crystal & space group & method & remark & result \\
\hline
BaYCuTe$_2$S & Cmcm & HSE06 + SOC & - & ratio of electrical conductivity to relaxation time at 600 K without doping 0.00011 ×10¹⁸ per Ω m s; ratio of electrical conductivity to relaxation time at 900 K without doping 0.0064 ×10¹⁸ per Ω m s \\
CdIn$_2$SnAs$_4$ & I$\bar{4}$2m & HSE06 + SOC & - & ratio of electrical conductivity to relaxation time at 300 K without doping 0.0026 ×10¹⁸ per Ω m s; ratio of electrical conductivity to relaxation time at 600 K without doping 0.13 ×10¹⁸ per Ω m s; ratio of electrical conductivity to relaxation time at 900 K without doping 0.57 ×10¹⁸ per Ω m s \\
ZrAs$_2$ (zirconium diarsenide) & Pnma & r2SCAN + SOC & The undoped crystal's own electrons and holes change the coefficient by 10 μV/K or more up to 10²⁰ per cm³ at 300 K, up to 10²¹ at 600 K and up to 10²¹ at 900 K, and the second set's often at heavier doping and lower temperature too. Those values, of which some even have their sign reversed, hang on the overlap, and on giving electrons and holes the same relaxation time. r2SCAN can close a real gap. HSE06 gives these bands no gap & intrinsic σ/τ along c at 300 K 26 ×10¹⁸ per Ω m s; intrinsic σ/τ along c at 600 K 29 ×10¹⁸ per Ω m s; intrinsic σ/τ along c at 900 K 33 ×10¹⁸ per Ω m s \\
BiAsSe$_3$ & R3m & r2SCAN + SOC & The undoped crystal's own electrons and holes change the coefficient by 10 μV/K or more up to 10¹⁹ per cm³ at 600 K and up to 10²⁰ at 900 K, and the second set's often at heavier doping and lower temperature too. Those values, of which some even have their sign reversed, hang on the gap, and on giving electrons and holes the same relaxation time. r2SCAN usually makes a gap too narrow. HSE06 gives these bands a gap of 0.46 eV & ratio of electrical conductivity to relaxation time at 300 K without doping 0.0026 ×10¹⁸ per Ω m s; ratio of electrical conductivity to relaxation time at 600 K without doping 0.20 ×10¹⁸ per Ω m s; ratio of electrical conductivity to relaxation time at 900 K without doping 1.1 ×10¹⁸ per Ω m s \\
delafossite CuNbN$_2$ & - & HSE06 + SOC & - & ratio of electrical conductivity to relaxation time at 600 K without doping 0.00011 ×10¹⁸ per Ω m s; ratio of electrical conductivity to relaxation time at 900 K without doping 0.0090 ×10¹⁸ per Ω m s \\
Mo$_2$SeS$_3$ & P3m1 & r2SCAN + SOC & The undoped crystal's own electrons and holes change the coefficient by 10 μV/K or more up to 10¹⁹ per cm³ at 900 K, and the second set's often at heavier doping and lower temperature too. Those values hang on the gap, and on giving electrons and holes the same relaxation time. r2SCAN usually makes a gap too narrow. HSE06 gives these bands a gap of 1.16 eV & intrinsic electrical conductivity in the a direction divided by the relaxation time at 600 K 0.0039 ×10¹⁸ per Ω m s; intrinsic electrical conductivity in the a direction divided by the relaxation time at 900 K 0.088 ×10¹⁸ per Ω m s; intrinsic σ/τ along c at 600 K 0.00083 ×10¹⁸ per Ω m s; intrinsic σ/τ along c at 900 K 0.019 ×10¹⁸ per Ω m s \\
ScSe$_2$ & C2/m & HSE06 + SOC & - & σ/τ in the direction of maximum conductivity at zero doping and T = 600 K 0.0016 ×10¹⁸ per Ω m s; σ/τ in the direction of maximum conductivity at zero doping and T = 900 K 0.049 ×10¹⁸ per Ω m s; intrinsic conductivity per relaxation time σ/τ at 600 K along the second most conductive axis 0.0016 ×10¹⁸ per Ω m s; intrinsic conductivity per relaxation time σ/τ at 900 K along the second most conductive axis 0.047 ×10¹⁸ per Ω m s; smallest eigenvalue of the σ/τ tensor at zero doping and 600 K 0.00037 ×10¹⁸ per Ω m s; smallest eigenvalue of the σ/τ tensor at zero doping and 900 K 0.012 ×10¹⁸ per Ω m s \\
3R-calcium disilicide & - & r2SCAN + SOC & The undoped crystal's own electrons and holes change the coefficient by 10 μV/K or more up to 10²⁰ per cm³ at 300 K, up to 10²¹ at 600 K and up to 10²¹ at 900 K, and the second set's often at heavier doping and lower temperature too. Those values, of which some even have their sign reversed, hang on the overlap, and on giving electrons and holes the same relaxation time. r2SCAN can close a real gap & ratio of electrical conductivity to relaxation time at 300 K without doping 89 ×10¹⁸ per Ω m s; ratio of electrical conductivity to relaxation time at 600 K without doping 92 ×10¹⁸ per Ω m s; ratio of electrical conductivity to relaxation time at 900 K without doping 96 ×10¹⁸ per Ω m s \\
monoclinic GaTe & C2/m & r2SCAN + SOC & - & σ/τ in the direction of maximum conductivity at zero doping and T = 600 K 4e-05 ×10¹⁸ per Ω m s; σ/τ in the direction of maximum conductivity at zero doping and T = 900 K 0.0045 ×10¹⁸ per Ω m s; intrinsic conductivity per relaxation time σ/τ at 600 K along the second most conductive axis 3.6e-05 ×10¹⁸ per Ω m s; intrinsic conductivity per relaxation time σ/τ at 900 K along the second most conductive axis 0.0041 ×10¹⁸ per Ω m s; smallest eigenvalue of the σ/τ tensor at zero doping and 600 K 1.1e-05 ×10¹⁸ per Ω m s; smallest eigenvalue of the σ/τ tensor at zero doping and 900 K 0.0016 ×10¹⁸ per Ω m s \\
Ba$_4$Te$_3$Se & Cmmm & r2SCAN + SOC & - & intrinsic electrical conductivity in the a direction divided by the relaxation time at 900 K 0.00018 ×10¹⁸ per Ω m s; intrinsic b-axis conductivity normalised by the relaxation time τ at 900 K 0.00017 ×10¹⁸ per Ω m s; intrinsic σ/τ along c at 900 K 0.00019 ×10¹⁸ per Ω m s \\
InGaTe$_3$ & Cc & HSE06 + SOC & - & ratio of electrical conductivity to relaxation time at 600 K without doping 5.5e-05 ×10¹⁸ per Ω m s; ratio of electrical conductivity to relaxation time at 900 K without doping 0.0050 ×10¹⁸ per Ω m s \\
Ruddlesden-Popper Ba$_4$Zr$_3$S$_{10}$ & I4/mmm & HSE06 + SOC & - & intrinsic electrical conductivity in the a direction divided by the relaxation time at 600 K 0.00021 ×10¹⁸ per Ω m s; intrinsic electrical conductivity in the a direction divided by the relaxation time at 900 K 0.016 ×10¹⁸ per Ω m s \\
Cu$_2$MgSnTe$_4$ & I$\bar{4}$ & r2SCAN + SOC & The undoped crystal's own electrons and holes change the coefficient by 10 μV/K or more up to 10¹⁹ per cm³ at 300 K, up to 10²⁰ at 600 K and up to 10²⁰ at 900 K, and the second set's often at heavier doping and lower temperature too. Those values, of which some even have their sign reversed, hang on the gap, and on giving electrons and holes the same relaxation time. r2SCAN usually makes a gap too narrow. HSE06 gives these bands a gap of 0.54 eV & ratio of electrical conductivity to relaxation time at 300 K without doping 0.32 ×10¹⁸ per Ω m s; ratio of electrical conductivity to relaxation time at 600 K without doping 1.9 ×10¹⁸ per Ω m s; ratio of electrical conductivity to relaxation time at 900 K without doping 4.3 ×10¹⁸ per Ω m s \\
BaCaSi & P4/nmm & r2SCAN + SOC & The undoped crystal's own electrons and holes change the coefficient by 10 μV/K or more up to 10¹⁸ per cm³ at 300 K, up to 10²⁰ at 600 K and up to 10²⁰ at 900 K, and the second set's often at heavier doping and lower temperature too. Those values, of which some even have their sign reversed, hang on the gap, and on giving electrons and holes the same relaxation time. r2SCAN usually makes a gap too narrow. HSE06 gives these bands a gap of 0.44 eV & ratio of electrical conductivity to relaxation time at 300 K without doping 0.040 ×10¹⁸ per Ω m s; ratio of electrical conductivity to relaxation time at 600 K without doping 0.69 ×10¹⁸ per Ω m s; ratio of electrical conductivity to relaxation time at 900 K without doping 2.2 ×10¹⁸ per Ω m s \\
RhAs$_2$ (rhodium diarsenide) & P2$_1$/c & HSE06 + SOC & - & ratio of electrical conductivity to relaxation time at 600 K without doping 0.019 ×10¹⁸ per Ω m s; ratio of electrical conductivity to relaxation time at 900 K without doping 0.38 ×10¹⁸ per Ω m s \\
Pt$_2$S$_3$ (platinum sesquisulfide) & R$\bar{3}$m & r2SCAN + SOC & The undoped crystal's own electrons and holes change the coefficient by 10 μV/K or more up to 10²¹ per cm³ at 300 K, up to 10²¹ at 600 K and up to 10²¹ at 900 K, and the second set's often at heavier doping and lower temperature too. Those values hang on the overlap, and on giving electrons and holes the same relaxation time. r2SCAN can close a real gap. HSE06 gives these bands no gap & intrinsic electrical conductivity in the a direction divided by the relaxation time at 300 K 220 ×10¹⁸ per Ω m s; intrinsic electrical conductivity in the a direction divided by the relaxation time at 600 K 220 ×10¹⁸ per Ω m s; intrinsic electrical conductivity in the a direction divided by the relaxation time at 900 K 220 ×10¹⁸ per Ω m s \\
Cd$_4$TeSe$_2$S & I$\bar{4}$2m & r2SCAN + SOC & The undoped crystal's own electrons and holes change the coefficient by 10 μV/K or more up to 10¹⁸ per cm³ at 900 K, and the second set's often at heavier doping and lower temperature too. Those values hang on the gap, and on giving electrons and holes the same relaxation time. r2SCAN usually makes a gap too narrow. HSE06 gives these bands a gap of 1.43 eV & ratio of electrical conductivity to relaxation time at 600 K without doping 0.00019 ×10¹⁸ per Ω m s; ratio of electrical conductivity to relaxation time at 900 K without doping 0.0099 ×10¹⁸ per Ω m s \\
AuSeO$_3$ & P$\bar{1}$ & r2SCAN + SOC & The undoped crystal's own electrons and holes change the coefficient by 10 μV/K or more up to 10¹⁸ per cm³ at 900 K, and the second set's often at heavier doping and lower temperature too. Those values hang on the gap, and on giving electrons and holes the same relaxation time. r2SCAN usually makes a gap too narrow. HSE06 gives these bands a gap of 2.17 eV & ratio of electrical conductivity to relaxation time at 600 K without doping 6.1e-05 ×10¹⁸ per Ω m s; ratio of electrical conductivity to relaxation time at 900 K without doping 0.0049 ×10¹⁸ per Ω m s \\
β-zirconium(II) iodide & - & HSE06 + SOC & - & ratio of electrical conductivity to relaxation time at 600 K without doping 0.023 ×10¹⁸ per Ω m s; ratio of electrical conductivity to relaxation time at 900 K without doping 0.33 ×10¹⁸ per Ω m s \\
Zr$_2$Ni$_2$InSb & I$\bar{4}$2d & HSE06 + SOC & - & intrinsic electrical conductivity in the a direction divided by the relaxation time at 300 K 7.7e-05 ×10¹⁸ per Ω m s; intrinsic electrical conductivity in the a direction divided by the relaxation time at 600 K 0.064 ×10¹⁸ per Ω m s; intrinsic electrical conductivity in the a direction divided by the relaxation time at 900 K 0.75 ×10¹⁸ per Ω m s; intrinsic σ/τ along c at 300 K 6e-05 ×10¹⁸ per Ω m s; intrinsic σ/τ along c at 600 K 0.055 ×10¹⁸ per Ω m s; intrinsic σ/τ along c at 900 K 0.65 ×10¹⁸ per Ω m s \\
Ca3InP3 & Pnma & HSE06 + SOC & - & intrinsic electrical conductivity in the a direction divided by the relaxation time at 900 K 0.00012 ×10¹⁸ per Ω m s; intrinsic b-axis conductivity normalised by the relaxation time τ at 900 K 0.00042 ×10¹⁸ per Ω m s; intrinsic σ/τ along c at 900 K 6.7e-05 ×10¹⁸ per Ω m s \\
Hg4TeSeS2 & I-42m & r2SCAN + SOC & The undoped crystal's own electrons and holes change the coefficient by 10 μV/K or more up to 10¹⁹ per cm³ at 300 K, up to 10²⁰ at 600 K and up to 10²⁰ at 900 K, and the second set's often at heavier doping and lower temperature too. Those values, of which some even have their sign reversed, hang on the gap, and on giving electrons and holes the same relaxation time. r2SCAN usually makes a gap too narrow & ratio of electrical conductivity to relaxation time at 300 K without doping 0.76 ×10¹⁸ per Ω m s; ratio of electrical conductivity to relaxation time at 600 K without doping 2.1 ×10¹⁸ per Ω m s; ratio of electrical conductivity to relaxation time at 900 K without doping 3.9 ×10¹⁸ per Ω m s \\
BaHfOS$_2$ & P4/mmm & r2SCAN + SOC & - & intrinsic electrical conductivity in the a direction divided by the relaxation time at 900 K 0.0014 ×10¹⁸ per Ω m s; intrinsic σ/τ along c at 900 K 0.00027 ×10¹⁸ per Ω m s \\
wurtzite InN & P63mc & HSE06 + SOC & - & intrinsic electrical conductivity in the a direction divided by the relaxation time at 600 K 0.0091 ×10¹⁸ per Ω m s; intrinsic electrical conductivity in the a direction divided by the relaxation time at 900 K 0.14 ×10¹⁸ per Ω m s; intrinsic σ/τ along c at 600 K 0.0096 ×10¹⁸ per Ω m s; intrinsic σ/τ along c at 900 K 0.15 ×10¹⁸ per Ω m s \\
Ag2Mo2O7 & P-1 & r2SCAN + SOC & - & ratio of electrical conductivity to relaxation time at 900 K without doping 3.8e-05 ×10¹⁸ per Ω m s \\
AgTeSe$_3$ & C2/m & r2SCAN + SOC & The undoped crystal's own electrons and holes change the coefficient by 10 μV/K or more up to 10²⁰ per cm³ at 300 K, up to 10²⁰ at 600 K and up to 10²¹ at 900 K, and the second set's often at heavier doping and lower temperature too. Those values, of which some even have their sign reversed, hang on the overlap, and on giving electrons and holes the same relaxation time. r2SCAN can close a real gap. HSE06 gives these bands a gap of 0.16 eV & σ/τ in the direction of maximum conductivity at zero doping and T = 300 K 14 ×10¹⁸ per Ω m s; σ/τ in the direction of maximum conductivity at zero doping and T = 600 K 24 ×10¹⁸ per Ω m s; σ/τ in the direction of maximum conductivity at zero doping and T = 900 K 34 ×10¹⁸ per Ω m s; intrinsic conductivity per relaxation time σ/τ at 300 K along the second most conductive axis 6.1 ×10¹⁸ per Ω m s; intrinsic conductivity per relaxation time σ/τ at 600 K along the second most conductive axis 9.8 ×10¹⁸ per Ω m s; intrinsic conductivity per relaxation time σ/τ at 900 K along the second most conductive axis 12 ×10¹⁸ per Ω m s \\
Sr2Ca2Bi2Se & I4/mmm & HSE06 + SOC & - & ratio of electrical conductivity to relaxation time at 300 K without doping 5e-05 ×10¹⁸ per Ω m s; ratio of electrical conductivity to relaxation time at 900 K without doping 0.14 ×10¹⁸ per Ω m s \\
BaPdTe & I4$_1$md & r2SCAN + SOC & The undoped crystal's own electrons and holes change the coefficient by 10 μV/K or more up to 10¹⁸ per cm³ at 600 K and up to 10¹⁹ at 900 K, and the second set's often at heavier doping and lower temperature too. Those values hang on the gap, and on giving electrons and holes the same relaxation time. r2SCAN usually makes a gap too narrow. HSE06 gives these bands a gap of 1.08 eV & ratio of electrical conductivity to relaxation time at 600 K without doping 0.029 ×10¹⁸ per Ω m s; ratio of electrical conductivity to relaxation time at 900 K without doping 0.45 ×10¹⁸ per Ω m s \\
CdGeN$_2$ (cadmium germanium nitride) & I$\bar{4}$2d & r2SCAN + SOC & The undoped crystal's own electrons and holes change the coefficient by 10 μV/K or more up to 10¹⁸ per cm³ at 900 K, and the second set's often at heavier doping and lower temperature too. Those values hang on the gap, and on giving electrons and holes the same relaxation time. r2SCAN usually makes a gap too narrow. HSE06 gives these bands a gap of 2.03 eV & ratio of electrical conductivity to relaxation time at 900 K without doping 0.0070 ×10¹⁸ per Ω m s \\
In2GeS4 & Pnma & HSE06 + SOC & - & intrinsic electrical conductivity in the a direction divided by the relaxation time at 900 K 0.0014 ×10¹⁸ per Ω m s; intrinsic b-axis conductivity normalised by the relaxation time τ at 900 K 0.0026 ×10¹⁸ per Ω m s; intrinsic σ/τ along c at 900 K 0.00087 ×10¹⁸ per Ω m s \\
YMoB4 & Pbam & HSE06 + SOC & - & intrinsic σ/τ along c at 300 K 0.00022 ×10¹⁸ per Ω m s; intrinsic σ/τ along c at 600 K 0.14 ×10¹⁸ per Ω m s; intrinsic σ/τ along c at 900 K 1.4 ×10¹⁸ per Ω m s \\